First-principles data

Calculations on a sheet of Mn2Ga2Se5 (space group P-3m1) (1 layer) with r2SCAN+rVV10 (remark: not the ground state) yield a cleavage energy of 0.3 J/m2.